{"formula": "D03 Fe3Si", "case": "element: Fe", "xc": "r2SCAN, calibrated", "isomer shift of ⁵⁷Fe [mm/s]": 0.17}